DFT results

ZnWO4 (Pnc2, no. 30) by PBEsol => cell volume 132.2 Å³, number of atoms in the cell 12, volume per atom 11.02 Å³